Crystal  Space group  Case  Theory  Result
S3 Sb1 Sc1  P2_1/m, No. 11  at a temperature of 600 K  r2SCAN+rVV10  phonon thermal conductivity (κph) 2.6 W/mK; phonon thermal conductivity of the isotopically pure crystal 2.6 W/mK; lattice thermal conductivity including grain-boundary scattering (100 nm grains) 1.9 W/mK; thermal diffusivity of the lattice 1.5 mm²/s; volumetric heat capacity at constant volume 1.74 MJ/(m³ K); Cv-weighted anharmonic phonon linewidth as % of frequency 3.8
SrCu2(TeO3)2Cl2  P21  at 300 K  DFT-r2SCAN  lattice thermal conductivity along the a axis 1.5 W/mK; phonon thermal conductivity along b 1.4 W/mK; κL along c 1.6 W/mK
Zn2SiO4  R-3  at 600 K  DFT-r2SCAN  phonon thermal conductivity (κph) 2.9 W/mK; phonon thermal conductivity of the isotopically pure crystal 3.0 W/mK; lattice thermal conductivity including grain-boundary scattering (100 nm grains) 2.3 W/mK; thermal diffusivity of the lattice 0.99 mm²/s; volumetric heat capacity at constant volume 2.98 MJ/(m³ K); Cv-weighted anharmonic phonon linewidth as % of frequency 3.5
CuAl5Se8  P-42m  at 300 K  DFT-r2SCAN  lattice thermal conductivity along the a axis 7.0 W/mK; phonon thermal conductivity along b 7.0 W/mK; κL along c 4.1 W/mK
trirutile V2WO6  -  at a temperature of 300 K  r2SCAN+U  lattice thermal conductivity along the a axis 12 W/mK; phonon thermal conductivity along b 12 W/mK; κL along c 8.2 W/mK
ScGaO3  P63cm  at 300 K  DFT-r2SCAN  lattice thermal conductivity along the a axis 13 W/mK; phonon thermal conductivity along b 13 W/mK; κL along c 13 W/mK
Mn1 O8 Ta1 Zr2  C2/m, No. 12  at a temperature of 300 K  r2SCAN+U  lattice thermal conductivity along the a axis 6.8 W/mK; phonon thermal conductivity along b 7.3 W/mK; κL along c 7.5 W/mK
Ca2 O3 Zn1  Cmc2_1, No. 36  at a temperature of 300 K  DFT-r2SCAN  lattice thermal conductivity along the a axis 7.8 W/mK; phonon thermal conductivity along b 8.8 W/mK; κL along c 18 W/mK
As4 Be1 Mg1 Si2  I-4, No. 82  at a temperature of 300 K  DFT-r2SCAN  phonon thermal conductivity (κph) 31 W/mK; phonon thermal conductivity of the isotopically pure crystal 31 W/mK; lattice thermal conductivity including grain-boundary scattering (100 nm grains) 12 W/mK; thermal diffusivity of the lattice 18 mm²/s; volumetric heat capacity at constant volume 1.69 MJ/(m³ K); Cv-weighted anharmonic phonon linewidth as % of frequency 0.41
Sm2OS2  P21/c  at 600 K  DFT-r2SCAN  phonon thermal conductivity (κph) 1.9 W/mK; phonon thermal conductivity of the isotopically pure crystal 1.9 W/mK; lattice thermal conductivity including grain-boundary scattering (100 nm grains) 1.5 W/mK; thermal diffusivity of the lattice 0.96 mm²/s; volumetric heat capacity at constant volume 1.95 MJ/(m³ K); Cv-weighted anharmonic phonon linewidth as % of frequency 3.4
Er2 O4 S1 Si1  Cmce, No. 64  at a temperature of 300 K  DFT-r2SCAN  phonon thermal conductivity (κph) 3.4 W/mK; phonon thermal conductivity of the isotopically pure crystal 3.4 W/mK; lattice thermal conductivity including grain-boundary scattering (100 nm grains) 2.4 W/mK; thermal diffusivity of the lattice 1.5 mm²/s; volumetric heat capacity at constant volume 2.24 MJ/(m³ K); Cv-weighted anharmonic phonon linewidth as % of frequency 2.3
Al2 Cr3 Cu1 Se8  R3m, No. 160  at a temperature of 600 K  DFT-r2SCAN  phonon thermal conductivity (κph) 4.1 W/mK; phonon thermal conductivity of the isotopically pure crystal 4.1 W/mK; lattice thermal conductivity including grain-boundary scattering (100 nm grains) 2.5 W/mK; thermal diffusivity of the lattice 2.1 mm²/s; volumetric heat capacity at constant volume 1.97 MJ/(m³ K); Cv-weighted anharmonic phonon linewidth as % of frequency 2.2